Simulation summary

formula, symmetry, case, measured, functional, result
Tl2NaRbTe4, "I422, #97", -, -, HSE, theoretical minimum direct band gap 0.84 eV
Al3B2P5O20, "I-4, #82", -, -, r²SCAN, high-frequency dielectric constant ε∞ (r2SCAN) 2.30
CrKHF2, "P4/mbm, #127", -, -, "the learned potential PET-OMATPES, at its own relaxed structure and not DFT's", "V0 (MLIP-relaxed structure) 13.36 A^3/atom; formation energy ΔEf with structures relaxed and evaluated by a machine-learned interatomic potential -2.039 eV atom⁻¹; formation energy with respect to competing phases, with relaxations and energies from the same ML interatomic potential 108 meV/atom"
Mg5CdAs, P4/mmm, -, -, r2SCAN+rVV10, V/N 21.7 A^3/atom
PtTeSe, "C2/m, #12", -, -, r2SCAN+rVV10, magnetization M 0.00 μ_B/atom
ZnSiN2, "P3m1, #156", -, -, GGA-PBE, lowest q = 0 optical phonon frequency ν_opt (minus sign if imaginary) 164.1 1/cm
(0001)-oriented t-Te surface, -, 15.9 Å film, bulk Te (P3121): band gap = 0.33 eV (0 K), HSEsol, theoretical band gap 0.00 eV
Sc2PC2, "I4/mmm, #139", on the lattice of Sc2BC2, -, r2SCAN+rVV10, density of states within about 0.2 eV of the Fermi energy 0.294 states/eV per atom
BeCrB, "Cmcm, #63", -, -, GGA-PBE, E_form -0.30 eV atom⁻¹
SnZrSSe3, "Cm, #8", "sheet, 1 layer", -, PBE+D3(BJ), energy of cleavage 0.37 J m-2
YLiSe2, "P63mc, #186", -, -, GGA-PBE, magnetization M 0.00 μ_B/atom
Sr3Cr2O5, Immm, "double counting: following, kelvin: 600", -, "PBEsol+DMFT at 600 K, paramagnetic", DMFT bandgap Eg in the PM phase 1.9 eV; largest long-lived local moment along one axis in paramagnetic DMFT 3.8 μB; largest DMFT instantaneous on-site magnetic moment (z component) 3.88 μB